Calculated properties

Cu2NiTeO6 (I212121) / r²SCAN+U+rVV10 / volume: 11 Å³ per atom
Zn2GaO2N (Cmc21), n-type carriers / r²SCAN with spin–orbit coupling / Seebeck coefficient at 300 K (doping 1e+18 per cm³): -281 μV/K / Seebeck coefficient at 300 K (doping 1e+19 per cm³): -112 μV/K / Seebeck coefficient at 300 K (doping 1e+20 per cm³): -30 μV/K